{"compound": "WCrO4", "space_group": "#109", "method": "r²SCAN+U", "density ρ [g/cc]": 7.76, "energy above the convex hull of competing phases [meV atom⁻¹]": 10}